According to r²SCAN, SrMg2Ag2Ga2 [No. 166] has a shortest Ag–Ga distance of 2.63 angstrom, a shortest Mg–Ag distance of 2.85 angstrom and a shortest Sr–Ga distance of 3.44 angstrom. According to r²SCAN, AgAu6Zn2 [No. 189] has a shortest Au–Zn distance of 2.65 angstrom and a shortest Ag–Au distance of 2.83 angstrom. According to r²SCAN+rVV10, C20H20CoN6O10 [No. 2] has a shortest O–H distance of 0.98 angstrom, a shortest N–H distance of 1.02 angstrom, a shortest C–H distance of 1.07 angstrom, a shortest O–N distance of 1.23 angstrom, a shortest C–O distance of 1.26 angstrom and a shortest C–N distance of 1.33 angstrom. According to r²SCAN, Ti2Cu2Au [No. 127] has a minimum Cu–Cu interatomic distance of 2.41 angstrom, a shortest Ti–Cu distance of 2.53 angstrom and a shortest Cu–Au distance of 2.64 angstrom. At the r²SCAN level, La2AuSn3 [No. 69] shows a shortest Au–Sn distance of 2.64 angstrom and a shortest La–Sn distance of 3.48 angstrom. At the r²SCAN level, CaAg2In5 [Immm] shows a shortest Ag–In distance of 2.73 angstrom and a shortest Ca–Ag distance of 3.37 angstrom. According to r²SCAN, Sc2GaTe [No. 63] has a minimum Ga–Ga interatomic distance of 2.62 angstrom, a shortest Sc–Ga distance of 2.76 angstrom and a shortest Sc–Te distance of 2.92 angstrom. According to r²SCAN, LuOs2Si2 [No. 139] has a shortest Os–Si distance of 2.37 angstrom and a shortest Lu–Os distance of 3.15 angstrom. At the r²SCAN level, IrPt6Zn [C2/m] shows a shortest Pt–Zn distance of 2.73 angstrom, a shortest Ir–Pt distance of 2.75 angstrom and a minimum Pt–Pt interatomic distance of 2.75 angstrom. According to r²SCAN+rVV10, Rb2KZnBr5 [I4/mcm] has a shortest Zn–Br distance of 2.39 angstrom, a shortest Rb–Br distance of 3.35 angstrom and a shortest K–Br distance of 3.69 angstrom. At the r²SCAN level, BaNbRuAs2 [No. 119] shows a shortest Nb–As distance of 2.56 angstrom, a shortest Ru–As distance of 2.56 angstrom and a shortest Ba–As distance of 3.42 angstrom. At the r²SCAN+rVV10 level, AgInSn2Br6 [R3] shows a shortest Sn–Br distance of 2.76 angstrom, a shortest Ag–Br distance of 2.86 angstrom and a shortest In–Br distance of 3.14 angstrom.